Calculated properties

formula; space group; functional; result
NaRhF6; R-3; PBEsol; volume of the conventional unit cell (hexagonal axes, Z = 3) 368.1 Å³
Ti2Fe3Si; Immm; r2SCAN+rVV10; "volume of the conventional unit cell (Z = 4) 279.8 Å³; volume per atom 11.66 Å³"
TiGe2F8; C2/m; r2SCAN+U+rVV10; "volume of the conventional unit cell (22 atoms) 312.6 Å³; volume per atom 14.21 Å³"
ε-Au3In; -; PET-OMat-S (machine-learned potential); volume of the conventional unit cell (8 atoms) 150.8 Å³